First-principles data

| Formula | Symmetry | Method | Result |
|---|---|---|---|
| Ca$_3$PtZn$_2$ | No. 62 | DFT (r2SCAN) | volume of the conventional unit cell (24 atoms) 620.6 Å³ |
| SrMgAgSn$_2$ | No. 22 | DFT (r2SCAN) | conventional cell volume 530.9 Å³; number of formula units Z 4 |
| ZnB12O14(OH)10 | P2_1/c, #14 | revPBE+D3 | volume of the unit cell 849.8 Å³; number of formula units Z 2 |
| FeOCl-type TiNI | - | PET-MAD-S 1.6+D3(BJ) (machine-learned potential) | conventional cell volume (Z = 2) 122.6 Å³; volume per atom 20.44 Å³ |
| KCuO | I4/mmm | DFT (r2SCAN) | unit cell volume 469.0 Å³; number of formula units Z 8 |
| NbSbO$_4$ | No. 8 | DFT (r2SCAN) | conventional cell volume (12 atoms) 184.4 Å³ |
| Co$_4$Fe$_3$Ni | No. 115 | DFT (r2SCAN) | cell volume (Z = 1) 89.43 Å³ |
| ordered Bi$_2$Te$_{2.5}$S$_{0.5}$ | No. 166 | r²SCAN+rVV10 | unit cell volume (hexagonal axes, 30 atoms) 1008 Å³ |
| YMgAl | No. 216 | DFT (PBEsol) | unit-cell volume 313.6 Å³; number of formula units Z 4; volume per atom 26.13 Å³ |
| Ni$_3$Fe | No. 59 | EAM (force field) | unit cell volume (Z = 2) 84.36 Å³ |
| Fe$_2$Co$_3$Ni$_3$ | No. 99 | DFT (PBEsol) | volume of the unit cell (8 atoms) 84.58 Å³ |
| Sr$_3$Ni$_8$Sn$_4$ | No. 186 | DFT (PBE) | conventional cell volume 553.8 Å³; number of atoms in the cell 30; volume per atom 18.46 Å³ |